UPu3P4 (Pm-3m) was studied in r2SCAN, where its E_f equals -1.48 eV per atom.
Within HSE06, rhombohedral RbScTe2 (R-3m) is found to have an E_f of -1.45 eV per atom.
Within r2SCAN, monoclinic FePd13 (C2/m) is found to have an E_f of 0.03 eV per atom.
Within r2SCAN, hexagonal Sr2Zn6Si3 (P-62m) is found to have an E_f of -0.32 eV per atom.
MgCu2 (Fd-3m) was studied in SCAN, where its E_f equals -0.18 eV per atom. As measured, it has a formation enthalpy of -33.55 kJ/mol (298 K).
monoclinic AlGa3NAs3 (Pm) was studied in PBEsol, where its E_f equals -0.30 eV per atom.
Within r2SCAN+rVV10, triclinic CuC10N2H6I4Cl2 (P-1) is found to have an E_f of 0.02 eV per atom.
Within r2SCAN, tetragonal LaCuAl6 (P4/mmm) is found to have an E_f of -0.32 eV per atom.
monoclinic Ca3Au8Sb3 (C2/m) was studied in r2SCAN, where its E_f equals -0.54 eV per atom.
Within SCAN+rVV10, Li2YGaTe4 (I-4) is found to have an E_f of -0.91 eV per atom.
monoclinic Ba2CeBe2P4 (C2/m) was studied in r2SCAN, where its E_f equals -1.10 eV per atom.
rhombohedral LaWN3 was studied in r2SCAN+D4, where its E_f equals -1.29 eV per atom.
MgRh4Zn2Si (P4/mmm) was studied in r2SCAN, where its E_f equals -0.67 eV per atom.
Sr19In2Sn19O40 (C2) was studied in HSE06+D3, where its E_f equals -2.00 eV per atom.
Within r2SCAN, NaLi5Mg2V8B18F2 (P3m1) is found to have an E_f of -0.88 eV per atom.
Within HSE06, tetragonal MgTl2SiTe4 (I-42m) is found to have an E_f of -0.48 eV per atom.
Within r2SCAN, LaMgRuIn3 (Pmma) is found to have an E_f of -0.45 eV per atom.
TiNi austenite was studied in r2SCAN+D3, where its E_f equals -0.34 eV per atom. In the lab, it shows a formation enthalpy of -67 kJ/mol (B2).
Within r2SCAN+rVV10, K2ScUSe4 (P2/m) is found to have an E_f of -1.74 eV per atom.
Within r2SCAN, Li3YMn2Zr2N6 (Cm) is found to have an E_f of -1.17 eV per atom.
monoclinic NiMnFeTe3 (P2_1/m) was studied in r2SCAN+rVV10, where its E_f equals -0.27 eV per atom.
Within PBEsol, InB3PSb3 (Pmm2) is found to have an E_f of 0.26 eV per atom.
triclinic Mg4Cd4Te3SSe4 (P1) was studied in PBEsol, where its E_f equals -0.71 eV per atom.
Cs2RuBr5Cl (I4mm) was studied in PBEsol, where its E_f equals -1.19 eV per atom.